DFT results

Compound & Space group & Method & Remark & Result \\
\hline
Sr$_2$CaIn$_2$As$_4$ & C2/m & HSE06 + spin-orbit coupling & - & undoped Seebeck coefficient at 600 K in the density-of-states scattering model -448 μV/K; undoped Seebeck coefficient at 900 K in the density-of-states scattering model -285 μV/K \\
ZnIn$_2$Se$_2$S$_2$ & P1 & r2SCAN + spin-orbit coupling & - & undoped Seebeck coefficient at 900 K in the density-of-states scattering model -923 μV/K \\
CuNbS$_3$ & Pnma & r2SCAN + spin-orbit coupling & The undoped crystal's own electrons and holes change the coefficient by 10 μV/K or more up to 10¹⁹ per cm³ at 600 K and up to 10²⁰ at 900 K, and the second set's often at heavier doping and lower temperature too. Those values hang on the gap, and on giving electrons and holes the same relaxation time. r2SCAN usually makes a gap too narrow & undoped Seebeck coefficient at 300 K in the density-of-states scattering model 350 μV/K; undoped Seebeck coefficient at 600 K in the density-of-states scattering model 152 μV/K; undoped Seebeck coefficient at 900 K in the density-of-states scattering model 57 μV/K \\
ordered InSb$_{0.5}$P$_{0.5}$ & I-42d & HSE06 + spin-orbit coupling & - & undoped Seebeck coefficient at 600 K in the density-of-states scattering model -575 μV/K; undoped Seebeck coefficient at 900 K in the density-of-states scattering model -374 μV/K \\
ordered W$_{0.5}$Mo$_{0.5}$O$_3$ & Amm2 & r2SCAN + spin-orbit coupling & - & undoped Seebeck coefficient at 900 K in the density-of-states scattering model -945 μV/K \\
ScSe$_2$ & C2/m & r2SCAN + spin-orbit coupling & The undoped crystal's own electrons and holes change the coefficient by 10 μV/K or more up to 10¹⁹ per cm³ at 600 K and up to 10¹⁹ at 900 K, and the second set's often at heavier doping and lower temperature too. Those values hang on the gap, and on giving electrons and holes the same relaxation time. r2SCAN usually makes a gap too narrow. HSE06 gives these bands a gap of 0.87 eV & undoped Seebeck coefficient at 300 K in the density-of-states scattering model 229 μV/K; undoped Seebeck coefficient at 600 K in the density-of-states scattering model 117 μV/K; undoped Seebeck coefficient at 900 K in the density-of-states scattering model 50 μV/K \\
RhBi2 & P-1 & HSE06 + spin-orbit coupling & - & undoped Seebeck coefficient at 300 K in the density-of-states scattering model -8 μV/K; undoped Seebeck coefficient at 600 K in the density-of-states scattering model -8 μV/K; undoped Seebeck coefficient at 900 K in the density-of-states scattering model -6 μV/K \\
1T-hafnium disulphide & - & HSE06 + spin-orbit coupling & - & undoped Seebeck coefficient at 900 K in the density-of-states scattering model 187 μV/K \\
defect chalcopyrite mercury gallium telluride & - & HSE06 + spin-orbit coupling & - & undoped Seebeck coefficient at 600 K in the density-of-states scattering model -393 μV/K; undoped Seebeck coefficient at 900 K in the density-of-states scattering model -372 μV/K \\
Sc$_3$IrC$_4$ & Immm & r2SCAN + spin-orbit coupling & The undoped crystal's own electrons and holes change the coefficient by 10 μV/K or more up to 10²¹ per cm³ at 300 K, up to 10²¹ at 600 K and up to 10²¹ at 900 K, and the second set's often at heavier doping and lower temperature too. Those values hang on the overlap, and on giving electrons and holes the same relaxation time. r2SCAN can close a real gap & undoped Seebeck coefficient at 300 K in the density-of-states scattering model 18 μV/K; undoped Seebeck coefficient at 600 K in the density-of-states scattering model 28 μV/K; undoped Seebeck coefficient at 900 K in the density-of-states scattering model 32 μV/K \\
Ag$_2$CdSnSe$_2$S$_2$ & Fmm2 & HSE06 + spin-orbit coupling & - & undoped Seebeck coefficient at 600 K in the density-of-states scattering model -759 μV/K; undoped Seebeck coefficient at 900 K in the density-of-states scattering model -499 μV/K \\
Ba3CrO6 & Cmc21 & r2SCAN + spin-orbit coupling & The undoped crystal's own electrons and holes change the coefficient by 10 μV/K or more up to 10¹⁸ per cm³ at 600 K and up to 10¹⁹ at 900 K, and the second set's often at heavier doping and lower temperature too. Those values hang on the gap, and on giving electrons and holes the same relaxation time. r2SCAN usually makes a gap too narrow. HSE06 gives these bands a gap of 1.86 eV & undoped Seebeck coefficient at 600 K in the density-of-states scattering model 839 μV/K; undoped Seebeck coefficient at 900 K in the density-of-states scattering model 564 μV/K \\
selenium monosulfide & C2 & r2SCAN + spin-orbit coupling & - & undoped Seebeck coefficient at 900 K in the density-of-states scattering model -292 μV/K \\
K2Au2P2Se6 & C2/m & r2SCAN + spin-orbit coupling & The undoped crystal's own electrons and holes change the coefficient by 10 μV/K or more up to 10¹⁸ per cm³ at 900 K, and the second set's often at heavier doping and lower temperature too. Those values hang on the gap, and on giving electrons and holes the same relaxation time. r2SCAN usually makes a gap too narrow. HSE06 gives these bands a gap of 1.74 eV & undoped Seebeck coefficient at 600 K in the density-of-states scattering model -954 μV/K; undoped Seebeck coefficient at 900 K in the density-of-states scattering model -642 μV/K \\
RbAuTe & Pmma & r2SCAN + spin-orbit coupling & The undoped crystal's own electrons and holes change the coefficient by 10 μV/K or more up to 10¹⁸ per cm³ at 900 K, and the second set's often at heavier doping and lower temperature too. Those values hang on the gap, and on giving electrons and holes the same relaxation time. r2SCAN usually makes a gap too narrow. HSE06 gives these bands a gap of 1.40 eV & undoped Seebeck coefficient at 600 K in the density-of-states scattering model -717 μV/K; undoped Seebeck coefficient at 900 K in the density-of-states scattering model -508 μV/K \\
copper gallium disulfide & Pmn2$_1$ & r2SCAN + spin-orbit coupling & The undoped crystal's own electrons and holes change the coefficient by 10 μV/K or more up to 10¹⁹ per cm³ at 300 K, up to 10²⁰ at 600 K and up to 10²⁰ at 900 K, and the second set's often at heavier doping and lower temperature too. Those values, of which some even have their sign reversed, hang on the gap, and on giving electrons and holes the same relaxation time. r2SCAN can close a real gap. HSE06 gives these bands a gap of 0.73 eV & undoped Seebeck coefficient at 300 K in the density-of-states scattering model -73 μV/K; undoped Seebeck coefficient at 600 K in the density-of-states scattering model -64 μV/K; undoped Seebeck coefficient at 900 K in the density-of-states scattering model -57 μV/K \\
tungsten aluminum boride MAB phase & - & HSE06 + spin-orbit coupling & - & undoped Seebeck coefficient at 300 K in the density-of-states scattering model 10 μV/K; undoped Seebeck coefficient at 600 K in the density-of-states scattering model 11 μV/K; undoped Seebeck coefficient at 900 K in the density-of-states scattering model 9 μV/K \\
Ba$_4$Bi$_2$O & I4mm & r2SCAN + spin-orbit coupling & The undoped crystal's own electrons and holes change the coefficient by 10 μV/K or more up to 10¹⁸ per cm³ at 600 K and up to 10¹⁹ at 900 K, and the second set's often at heavier doping and lower temperature too. Those values hang on the gap, and on giving electrons and holes the same relaxation time. r2SCAN usually makes a gap too narrow. HSE06 gives these bands a gap of 0.49 eV & undoped Seebeck coefficient at 900 K in the density-of-states scattering model 17 μV/K \\
Sr$_2$Zn$_2$As$_3$ & C2/m & HSE06 + spin-orbit coupling & - & undoped Seebeck coefficient at 600 K in the density-of-states scattering model -223 μV/K; undoped Seebeck coefficient at 900 K in the density-of-states scattering model -43 μV/K \\
TiNiGe & Pnma & HSE06 + spin-orbit coupling & - & undoped Seebeck coefficient at 300 K in the density-of-states scattering model -39 μV/K; undoped Seebeck coefficient at 600 K in the density-of-states scattering model -38 μV/K; undoped Seebeck coefficient at 900 K in the density-of-states scattering model -33 μV/K \\
Sr3Ga2P4 & Pnnm & HSE06 + spin-orbit coupling & - & undoped Seebeck coefficient at 600 K in the density-of-states scattering model -107 μV/K; undoped Seebeck coefficient at 900 K in the density-of-states scattering model -194 μV/K \\
Sr$_3$P$_4$ & Fdd2 & r2SCAN + spin-orbit coupling & The undoped crystal's own electrons and holes change the coefficient by 10 μV/K or more up to 10¹⁸ per cm³ at 900 K, and the second set's often at heavier doping and lower temperature too. Those values hang on the gap, and on giving electrons and holes the same relaxation time. r2SCAN usually makes a gap too narrow. HSE06 gives these bands a gap of 1.49 eV & undoped Seebeck coefficient at 600 K in the density-of-states scattering model -843 μV/K; undoped Seebeck coefficient at 900 K in the density-of-states scattering model -562 μV/K \\
half-Heusler TaRhSn & - & HSE06 + spin-orbit coupling & - & undoped Seebeck coefficient at 900 K in the density-of-states scattering model -760 μV/K \\
silver indium telluride & Pna2$_1$ & HSE06 + spin-orbit coupling & - & undoped Seebeck coefficient at 600 K in the density-of-states scattering model -716 μV/K; undoped Seebeck coefficient at 900 K in the density-of-states scattering model -476 μV/K \\
CuSnSeF & P4/nmm & HSE06 + spin-orbit coupling & - & undoped Seebeck coefficient at 600 K in the density-of-states scattering model -851 μV/K; undoped Seebeck coefficient at 900 K in the density-of-states scattering model -535 μV/K \\
SrMg$_5$Sb$_4$ & P-3m1 & r2SCAN + spin-orbit coupling & The undoped crystal's own electrons and holes change the coefficient by 10 μV/K or more up to 10¹⁸ per cm³ at 600 K and up to 10¹⁹ at 900 K, and the second set's often at heavier doping and lower temperature too. Those values hang on the gap, and on giving electrons and holes the same relaxation time. r2SCAN usually makes a gap too narrow. HSE06 gives these bands a gap of 0.71 eV & undoped Seebeck coefficient at 600 K in the density-of-states scattering model 275 μV/K; undoped Seebeck coefficient at 900 K in the density-of-states scattering model 83 μV/K \\
BaSn$_3$Te$_4$ & Cmmm & HSE06 + spin-orbit coupling & - & undoped Seebeck coefficient at 300 K in the density-of-states scattering model 80 μV/K; undoped Seebeck coefficient at 600 K in the density-of-states scattering model -1 μV/K; undoped Seebeck coefficient at 900 K in the density-of-states scattering model -72 μV/K \\
CrB-type tantalum monoboride & - & r2SCAN + spin-orbit coupling & The undoped crystal's own electrons and holes change the coefficient by 10 μV/K or more up to 10²¹ per cm³ at 300 K, up to 10²¹ at 600 K and up to 10²¹ at 900 K, and the second set's often at heavier doping and lower temperature too. Those values, of which some even have their sign reversed, hang on the overlap, and on giving electrons and holes the same relaxation time. r2SCAN can close a real gap. HSE06 gives these bands no gap & undoped Seebeck coefficient at 300 K in the density-of-states scattering model -2 μV/K; undoped Seebeck coefficient at 600 K in the density-of-states scattering model -3 μV/K; undoped Seebeck coefficient at 900 K in the density-of-states scattering model -4 μV/K \\
BiSbTe3 & P21/m & HSE06 + spin-orbit coupling & - & undoped Seebeck coefficient at 300 K in the density-of-states scattering model -364 μV/K; undoped Seebeck coefficient at 600 K in the density-of-states scattering model -253 μV/K; undoped Seebeck coefficient at 900 K in the density-of-states scattering model -178 μV/K \\
K$_4$CdAs$_2$ & R-3m & r2SCAN + spin-orbit coupling & The undoped crystal's own electrons and holes change the coefficient by 10 μV/K or more up to 10¹⁹ per cm³ at 900 K, and the second set's often at heavier doping and lower temperature too. Those values, of which some even have their sign reversed, hang on the gap, and on giving electrons and holes the same relaxation time. r2SCAN usually makes a gap too narrow. HSE06 gives these bands a gap of 1.28 eV & undoped Seebeck coefficient at 600 K in the density-of-states scattering model -786 μV/K; undoped Seebeck coefficient at 900 K in the density-of-states scattering model -510 μV/K \\
Sn$_3$As$_4$ & P-43m & r2SCAN + spin-orbit coupling & The undoped crystal's own electrons and holes change the coefficient by 10 μV/K or more up to 10¹⁹ per cm³ at 900 K, and the second set's often at heavier doping and lower temperature too. Those values hang on the gap, and on giving electrons and holes the same relaxation time. r2SCAN usually makes a gap too narrow. HSE06 gives these bands a gap of 1.09 eV & undoped Seebeck coefficient at 600 K in the density-of-states scattering model -658 μV/K; undoped Seebeck coefficient at 900 K in the density-of-states scattering model -436 μV/K \\
BeZnSi2P4 & I-4 & HSE06 + spin-orbit coupling & - & undoped Seebeck coefficient at 900 K in the density-of-states scattering model -492 μV/K \\